Calculated properties

monoclinic In3 S5 Tl1 (space group C2/m, #12) / r²SCAN / electron mass (along b): 0.36 m_e / electron mass (along [10−1]): 0.92 m_e / electron mass (at 21° from the normal to the ab plane): 5.8 m_e
tetragonal As1 Be1 Na1 O4 (space group I-4, #82) / r2SCANh / volume: 12.0 Å³/atom
MnSnGe (space group I4mm), spins 90° spiral / GGA-PBEsol / density of states within about 0.4 eV of the Fermi level: 0.767 states/eV per atom / largest spin moment on one atom: 2.395 μB
orthorhombic Ba1 Si1 Sr1 (space group Pnma, #62) / GGA-PBEsol / lowest optical phonon at the zone centre (negative if imaginary): 45.13 cm⁻¹